WC gives VRuCuAu in Pmmm (remark: doubtful: it includes the strain energy of another functional's geometry) a formation energy from the elements of 0.03 eV atom⁻¹. r²SCAN gives HfZr₅Al₃ in P6₃/mcm a formation energy from the elements of -0.38 eV atom⁻¹.